Simulation summary

SnBaF5 [No. 139] by DFT (r2SCAN) → formation energy -3.3 eV per atom
NiSc6SbTe [No. 174] by DFT (PBE) → formation energy -0.7 eV per atom
ordered Zr0.5Hf0.5NbN2 [No. 187] by DFT (r2SCAN) → formation energy -1.6 eV per atom
wurtzite ZnS [P63mc] by DFT (PBEsol) → formation energy -0.8 eV per atom; vs lab value: ZnS (sphalerite, F-43m): formation enthalpy -202.9 kJ/mol (298 K)
BiRb3Se3 [No. 198] by HSEsol → formation energy -1.0 eV per atom
RuWTaC [No. 187] by PET-MAD-S 1.6 (machine-learned potential) → formation energy -0.2 eV per atom
AlCuGeSe4 [No. 82] by r²SCAN+rVV10 → formation energy -0.6 eV per atom
Al2BaGe2 [No. 139] by r²SCAN+rVV10 → formation energy -0.5 eV per atom